First-principles data

## Ge-II
r²SCAN results
calculated E_gap: 0.00 eV

## trigonal CaC2 (calcium carbide) [P3121]
evGW0 results
calculated E_gap: 4.98 eV

## orthorhombic ZrScNi4Si4 (zirconium scandium nickel silicide) [Cmmm]
GGA-PBEsol results
calculated E_gap: 0.00 eV

## orthorhombic Yb2LuCuSe4 (ytterbium lutetium copper selenide) [Cmc21]
r2SCAN+rVV10 results
calculated E_gap: 0.00 eV

## cubic K2LiAlCl6 (potassium lithium aluminum chloride) [Fm-3m]
r2SCAN+rVV10 results
calculated E_gap: 4.87 eV

## LiCaAuSn [F-43m]
GGA-PBEsol results
calculated E_gap: 0.00 eV

## Na4Li2Te5 [Imm2]
r²SCAN results
calculated E_gap: 0.17 eV

## zircon-type NbBO4
HSE results
calculated E_gap: 4.29 eV